First-principles data

Formula & Space group & Method & Remark & Magnetic moment [μB per formula unit] \\
\hline
ScSbS3 & R3m & r2SCAN+rVV10 & - & 0.00 \\
Cu$_2$SnSiF$_{12}$ & P$\bar{1}$ & PBEsol & another spin order may be lower & 2.00 \\
Ti2V4Co5Ir & Imm2 & HSE06 & another spin order may be lower & 10.07 \\
CsEuYF7 & Cm & r2SCAN+rVV10 & the magnetic order is undecided & 6.0 \\
calcium tellurite (CaTeO$_3$) & P2$_1$ & r²SCAN & - & 0.00 \\
LiAlGeSiN$_4$ & Pc & r²SCAN & - & 0.00 \\
KLaNb4O12 & Amm2 & r²SCAN & - & 0.00 \\
thallium fluoride (TlF) & Pbcm & vdW-DF-cx & - & 0.00 \\